Task: estimate the r2SCAN result for trigonal YLa2O3 (space group P-3m1, trigonal).
Answer: unscreened free-carrier plasma energy ħω_p 4.68 eV, lowest of the three principal unscreened plasma energies 4.57 eV, lowest plasmon frequency 13.64 eV, plasmonic quality factor −ε1/ε2 at 633 nm 1.8, fraction of incident sunlight absorbed by an opaque specimen 28 % and VLT (10 nm film) 64 %

Q: What does r2SCAN give for Cs2Ni2US4 (space group C2/m)?
A: The spin polarization ratio at the Fermi level is -100 %.

Task: estimate the r2SCAN result for the (0001) face of rhombohedral Cu6Ge (space group R-3m, rhombohedral) (outermost layer half a plane of Ge, subsurface Cu).
Answer: isotropic part of the surface stress tensor (positive for tension) 2.4 N/m

Q: What does r2SCAN give for tetragonal Ag2Ca5Sb (space group I4/mcm, tetragonal)?
A: The DOS at the Fermi level is 0.49 per eV per atom.

Task: estimate the HSE06 result for the (001) surface of RbSO2F (space group P21/m) (ending in 2 O over Rb, from the bulk band edges).
Answer: surface IP 7.16 eV

Task: estimate the HSE06 result for the S vacancy (V_S) in tetragonal AGS.
Answer: zero-phonon line (ZPL) for hole capture at q = -1 1.89 eV, relaxation energy for hole capture in charge state -1 0.34 eV, ⟨ħω⟩ (h⁺ capture, initial q = -1) 28 meV, HR factor S, lower limit (h⁺ capture, charge state -1) 12.1, classical hole capture barrier from the configuration coordinate diagram (initial charge -1) 1.77 eV and photoluminescence peak energy for radiative recombination of a valence-band hole with the defect in charge state -1 1.55 eV

Q: What does r2SCAN give for a substitutional N impurity at the O site complexed with a substitutional Ag impurity at the Zn site (N_O–Ag_Zn) in wurtzite zinc(II) oxide (space group P63mc, hexagonal)?
A: The metastable (2+/+) level relative to the valence band maximum is -0.40 eV and the metastable (+/0) level relative to the valence band maximum is 0.04 eV.

Task: estimate the r2SCAN result for the (01-12) face of rhombohedral TaHf3C4 (space group R-3m, rhombohedral) (outermost layer half a plane of Hf, subsurface 2 C).
Answer: displacement of surface hafnium atoms away from the middle of the slab -0.14 angstrom

Q: What does r2SCAN+rVV10 give for Cs2ReI2Cl4 (space group I4/mmm)?
A: The ab-plane effective electron mass is 7.0 m_0 and the me* along c is 7.2 m_0.

Task: estimate the a learned potential, on slabs that it relaxed and DFT didn't result for orthorhombic strontium zirconium oxide (space group Pnma, orthorhombic) (face: (0 1 1)).
Answer: mean surface energy γ of the equilibrium morphology (slabs relaxed by ML force field, not by DFT) 1.46 J/m^2, relative area of the predominant {hkl} family on the equilibrium crystal shape (ECS), from MLIP-optimized slabs without DFT reoptimization 41 %, equilibrium morphology flatness from MLFF-optimised slabs without DFT re-optimisation 1, Wulff shape elongation (MLIP-relaxed slabs, no DFT relaxation) 1.01, Wulff shape sphericity (MLIP-relaxed slabs, no DFT relaxation) 0.94 and area fraction of {011} facets in the Wulff shape (MLIP-relaxed slabs, no DFT relaxation) 0.00 %

Q: What does r2SCAN give for monoclinic Al9Pt3Ca2 (space group C2/c, monoclinic)?
A: The computed band gap including spin-orbit coupling is 0.00 eV.

Task: estimate the PET-OMAD-S (machine-learned potential) result for Cd2Mg2SeTe3 (space group R3m).
Answer: Voigt–Reuss–Hill shear modulus 11.35 GPa, Hill-averaged Young's modulus 31.06 GPa, elastic stiffness constant C11 57.88 GPa, elastic stiffness constant C12 31.38 GPa, elastic stiffness constant C13 28.10 GPa and elastic stiffness constant C33 64.22 GPa

Q: What does r2SCAN give for monoclinic Ni4Ca3Ge2 (space group C2/m, monoclinic)?
A: The ⟨q_Bader⟩(Ca) is 1.34 e, the ⟨q_Bader⟩(Ni) is -0.67 e and the ⟨q_Bader⟩(Ge) is -0.67 e.

Q: What does r2SCAN give for orthorhombic In2Zr5Sc (space group Pbam, orthorhombic)?
A: The magnitude of the In quadrupole coupling constant is 10.2 MHz and the position of the highest-frequency peak in the indium NQR spectrum is 1.56 MHz.

Task: estimate the r2SCAN result for Ba2LaAg3O6 (space group P4/mmm).
Answer: reflectivity at 450 nm 14 %, reflectivity at 550 nm 9 %, reflectivity at 633 nm 12 % and reflectivity at 650 nm 13 %

Task: estimate the PBEsol result for rhombohedral barium hexafluorostannate (space group R-3m, rhombohedral) (-1% uniaxial deformation along [11-20]).
Answer: V/N 15.0 Å3/atom